DFT results

Task: estimate the r2SCAN meta-GGA result for Mn2AlC (space group R3m, No. 160).
Answer: net magnetization 0.00 μB per atom

Q: What does r2SCAN meta-GGA give for Sr8Rh3NbO16 (space group I-42m)?
A: The net magnetization is 0.07 μB per atom.